crystal; space group; theory; remark; result
MgHf3C2N2; No. 166; r²SCAN; -; net magnetic moment 0.00 μB/formula unit
IrSbTe; Pca21; GGA-PBE; -; total magnetic moment per formula unit 0.00 μB
ZrCo3; No. 221; r²SCAN; another spin order may be lower; magnetic moment 2.72 μB per formula unit
Sc2B; No. 166; r²SCAN; -; net magnetic moment 0.95 μB/formula unit